| compound | space group | method | remark | result |
|---|---|---|---|---|
| Sc$_{3}$Ag$_{2}$Ga$_{4}$ intermetallic | C2/m, No. 12 | DFT-r2SCAN | - | ħω_p 3.46 eV; root mean square (RMS) electron velocity on the Fermi surface 3.95 ×10⁵ m/s; product of electrical resistivity ρ and carrier mean free path λ 17.6 ×10⁻¹⁶ Ω m²; minimum plasma frequency 3.09 eV; max. plasma freq. 3.80 eV; best-axis ρλ 14.4 ×10⁻¹⁶ Ω m² |
| NiMnTe$_{4}$ (nickel manganese telluride) | P2/m, No. 10 | r2SCAN+rVV10 | - | mean atomic volume 24.5 Å³/atom |
| Fm-3m Au(100) on F-43m YNiBi(100) | - | r2SCAN+rVV10 | this method failed a lab check: work of separation | W$_{sep}$ 2.36 J/m² |
| K2H4TeO6 | C2/c | r2SCAN+rVV10 | - | density 3.09 g/cm3 |